crystal, symmetry, case, method, E_surf [J m⁻²]
hexagonal BiInO2 (bismuth indium oxide), "P63/mmc, hexagonal", (10-11) facet, r2SCAN+rVV10, 0.95